Within r2SCAN, SrNa2P4O12 in P4/nbm (temp. 600 K) is found to have a frequency below which heat is carried in 100 nm grains (50%) of 102 cm-1 and a frequency below which heat is carried in 100 nm grains (90%) of 954 cm-1.